DFT results

We ran B1WC on KTlSe₃ (Cmc2₁) and found that its volume of the conventional unit cell (20 atoms) is 572.8 Å³.
When ZrGeSn₂S₄Se₄ (P3m1) is calculated with rev-vdW-DF2, the volume of the conventional unit cell is 284.5 Å³ and the number of atoms in the cell is 12.
When PtCu (P4mm) is calculated with HSE12, the volume of the conventional unit cell is 81.26 Å³, the number of formula units Z is 3 and the volume per atom is 13.54 Å³.
When Au2CuIn (P4/mmm) is calculated with PET-MAD-S 1.6 (machine-learned potential), the volume of the conventional unit cell (4 atoms) is 67.83 Å³.